Calculated properties

| formula | functional | remark | result |
|---|---|---|---|
| 4H-SiC/Nb0.8Ba0.2O1.6N0.4 interface | r²SCAN with hybrid band edges | a learned potential made the glass | ΔEv (barrier for holes) 1.557 eV |
| crystalline Hf3TiN4 gate on HfO2, with 7 O/nm² at the interface | r²SCAN with HSE06 band edges | a learned potential made the glass; doubtful | φBp 3.398 eV |
| amorphous Y1O0.91N0.39 on Ga2AsP | r²SCAN with hybrid band edges | a learned potential made the glass; this method failed its lab check | ΔEv (barrier for holes) 0.884 eV |
| Sc3Hf gate on HfSiO4 | r²SCAN with HSE06 band edges | a learned potential made the glass; doubtful | φBp 5.073 eV |
| crystalline W3TaC4 on amorphous ZrO2 with 4.5 O/nm² between them | r²SCAN with HSE06 band edges | a learned potential made the glass; doubtful | φBp 3.854 eV |
| largely disordered IrTi gate on HfO2, with 2 O/nm² at the interface | r²SCAN with HSE06 band edges | a learned potential made the glass; doubtful | φBp 3.761 eV |
| GaN/Ba2Ga2O5 interface | r²SCAN with hybrid band edges | a learned potential made the glass | ΔEv (barrier for holes) 0.542 eV |
| amorphous GaScO3 on GaN | r²SCAN with hybrid band edges | a learned potential made the glass | ΔEv (barrier for holes) 1.043 eV |
| Al3Y gate on HfO2 | r²SCAN with HSE06 band edges | a learned potential made the glass; doubtful | φBp 4.466 eV |
| CdIr gate on ZrO2 | r²SCAN with HSE06 band edges | a learned potential made the glass; doubtful | φBp 3.956 eV |
| Si(001)/epitaxial Sr0.25Ba0.75O interface, with 0 added O atoms | r²SCAN with dielectric-dependent hybrid r²SCAN band edges | this method failed its lab check | ΔEv (barrier for holes) 2.66 eV; Ec(insulator) − Ev(semiconductor) 1.84 eV |
| 4H-SiC/Si0.1Ge0.9O2 interface | r²SCAN with hybrid band edges | a learned potential made the glass | ΔEv (barrier for holes) 3.931 eV |
| Cu3Mo gate on SiO2 | r²SCAN with HSE06 band edges | a learned potential made the glass; doubtful | φBp 5.276 eV |
| 4H-SiC/P2Si2O9 interface | r²SCAN with hybrid band edges | a learned potential made the glass | ΔEv (barrier for holes) 1.919 eV |
| CaIr gate on SiO2 | r²SCAN with HSE06 band edges | a learned potential made the glass; doubtful | φBp 6.184 eV |
| MoW gate on ZrO2 | r²SCAN with HSE06 band edges | a learned potential made the glass; doubtful | φBp 3.965 eV |
| GaN/Sm0.9Al0.1O1.5 interface | r²SCAN with hybrid band edges | a learned potential made the glass; 4f levels left out | ΔEv (barrier for holes) 0.838 eV |
| 4H-SiC/Hf0.5Sr0.5O1.09N0.27 interface | r²SCAN with hybrid band edges | a learned potential made the glass | ΔEv (barrier for holes) 1.229 eV |
| Y3Si5/AlGaN2(000-1) interface | r²SCAN with HSE06 band edges | this method failed its lab check | φBp 3.03 eV |
| GaN/Ca0.4Ba0.6O interface | r²SCAN with hybrid band edges | a learned potential made the glass | ΔEv (barrier for holes) -0.379 eV |
| crystalline Tc3Re gate on HfSiO4, with 7 O/nm² at the interface | r²SCAN with HSE06 band edges | a learned potential made the glass; doubtful | φBp 3.456 eV |